Calculated properties

YbZn2As2 (P-3m1), neutral Yb vacancy, 30-atom cell, from the pure elements by HSE06 (remark: doubtful: it includes the strain energy of another functional's geometry) => defect formation enthalpy ΔH_f 3.98 eV
ordered Hf0.8Zr0.2S1.8Te0.2 (P3m1), neutral vacant S site (Va_S) (site 5 of 9), 45-atom cell, chemical potentials of the pure elements by optB88-vdW (remark: doubtful: it includes the strain energy of another functional's geometry) => defect formation enthalpy ΔH_f 4.63 eV
YCdAsSe (P3m1), neutral vacant Se site (Va_Se), under selenium-rich conditions by r2SCAN+rVV10 => defect formation enthalpy ΔH_f 3.77 eV
ordered Mg0.4Zn0.6S0.8Se0.2 (Cm), neutral vacant Zn site (Va_Zn) (next to 3 S and 1 Se), 30-atom cell, chemical potentials of the pure elements by HSE06 (remark: doubtful: it includes the strain energy of another functional's geometry) => defect formation enthalpy ΔH_f 5.03 eV
CsHg2InTe4 (I222), neutral vacant Cs site (Va_Cs), 32-atom cell, chemical potentials of the pure elements by r2SCAN => defect formation enthalpy ΔH_f 4.13 eV
Mg2Co2AgZn5 (P4/mbm), neutral vacant Ag site (Va_Ag), under silver-rich conditions by r2SCAN => defect formation enthalpy ΔH_f 1.00 eV
TeO2 (Fdd2), neutral vacant O site (Va_O), under oxygen-rich conditions by r2SCAN => defect formation enthalpy ΔH_f 2.69 eV
Sc6P3Se2S (C2/m), neutral vacant S site (Va_S), under sulfur-rich conditions by r2SCAN => defect formation enthalpy ΔH_f 4.61 eV
η2-AlCu (C2/m), neutral Al vacancy (next to 6 Al and 6 Cu), 30-atom cell, Al-rich by PET-MAD-S 1.6 (machine-learned potential) => defect formation enthalpy ΔH_f 1.28 eV
ZrNi2Si2 (I4/mmm), neutral vacant Si site (Va_Si), under silicon-rich conditions by r2SCAN => defect formation enthalpy ΔH_f 3.00 eV
SrPdIn4 (Cmcm), neutral vacant Pd site (Va_Pd), under palladium-rich conditions by r2SCAN => defect formation enthalpy ΔH_f 1.71 eV
YRh4NiGa2 (P4/mmm), neutral Ga on the Y site (Ga_Y), 32-atom cell, chemical potentials of the pure elements by r2SCAN => defect formation enthalpy ΔH_f 0.77 eV
HfAg3 (P4/nmm), neutral Hf vacancy, 32-atom cell, Hf-rich by MACE-MPA-0 (machine-learned potential) => defect formation enthalpy ΔH_f 2.77 eV
TaIrZn2 (I-4m2), neutral Ta on the Ir site (Ta_Ir), 32-atom cell, chemical potentials of the pure elements by TM (remark: doubtful: it includes the strain energy of another functional's geometry) => defect formation enthalpy ΔH_f 3.11 eV
NbTi5C6 (P2/m), neutral vacant C site (Va_C) (site 2 of 4), 24-atom cell, chemical potentials of the pure elements by r2SCAN+SOC => defect formation enthalpy ΔH_f 1.22 eV
Hf2Ti2VN5 (R-3m), neutral vacant vanadium site (Va_V), 40-atom cell, chemical potentials of the pure elements by PET-OMAD-S (machine-learned potential) => defect formation enthalpy ΔH_f 1.85 eV
NbPt6In (P4/mmm), neutral vacant In site (Va_In), 32-atom cell, chemical potentials of the pure elements by r2SCAN => defect formation enthalpy ΔH_f 2.23 eV
In6TeS2Se3 (Cm), neutral S vacancy (site 2 of 2), 36-atom cell, from the pure elements by PET-OMAD-S+D3(BJ) (machine-learned potential) => defect formation enthalpy ΔH_f 2.45 eV
Hf3TiSSe7 (P3m1), neutral Ti-on-Hf antisite (site 2 of 3), 36-atom cell, from the pure elements by rVV10 => defect formation enthalpy ΔH_f 0.64 eV
Ta2Nb4As3P3 (C2), neutral P on the As site (P_As) (next to 4 Nb and 2 Ta), 36-atom cell, chemical potentials of the pure elements by r2SCAN => defect formation enthalpy ΔH_f -0.64 eV
Pt2Al3 (P-3m1), neutral vacant Pt site (Va_Pt), under platinum-rich conditions by r2SCAN => defect formation enthalpy ΔH_f 3.35 eV
Mg2AgO6I (R3), neutral native Mg interstitial (Mg_i), 40-atom cell, chemical potentials of the pure elements by TM (remark: doubtful: it includes the strain energy of another functional's geometry) => defect formation enthalpy ΔH_f -2.76 eV
SrAg2Si2 (I4/mmm), neutral vacant Si site (Va_Si), under silicon-rich conditions by r2SCAN => defect formation enthalpy ΔH_f 1.43 eV
AuPS4 (P-1), neutral S vacancy, site 2i at 0.33 0.97 0.83, S-rich by r2SCAN+rVV10 => defect formation enthalpy ΔH_f 1.41 eV
InAl5As6 (P1), neutral Al on the As site (Al_As) (site 3 of 3), 36-atom cell, chemical potentials of the pure elements by r2SCAN => defect formation enthalpy ΔH_f 3.87 eV
SnBr2 (P63/m), neutral Sn on the Br site (Sn_Br) (2-fold site), supercell of 36 atoms, under tin-rich conditions by SevenNet-0 (machine-learned potential) (remark: doubtful: it includes the strain energy of another functional's geometry) => defect formation enthalpy ΔH_f 0.61 eV
KSbO3-type Bi3Ru3O11, neutral vacant O site (Va_O), lattice site 8e, (x, y, z) = (0.15, 0.15, 0.15), at the O-rich chemical potential by r2SCAN => defect formation enthalpy ΔH_f 2.19 eV
Ti2VCN2 (I4mm), neutral V vacancy, 30-atom cell, from the pure elements by PBEsol => defect formation enthalpy ΔH_f 2.62 eV
Sr3VSi2O8 (P-3m1), neutral Sr vacancy (23-fold site), 42-atom cell, from the pure elements by r2SCAN (remark: doubtful: the cell's symmetry or starting geometry may have kept it from a lower structure) => defect formation enthalpy ΔH_f 3.45 eV
TiTaNi2Si2 (Amm2), neutral vacant Si site (Va_Si) (10-fold site), 24-atom cell, chemical potentials of the pure elements by MS-B86bl (remark: doubtful: it includes the strain energy of another functional's geometry) => defect formation enthalpy ΔH_f 2.08 eV
ordered In0.125Ga0.25Al0.625N (P3m1), neutral vacant Al site (Va_Al) (site 5 of 5), 64-atom cell, chemical potentials of the pure elements by r2SCAN => defect formation enthalpy ΔH_f 8.72 eV
BaSb3 (C2/m), neutral vacant Sb site (Va_Sb), Wyckoff 8j, x = 0.14, y = 0.22, z = 0.8, antimony-rich growth by r2SCAN+rVV10 => defect formation enthalpy ΔH_f 1.11 eV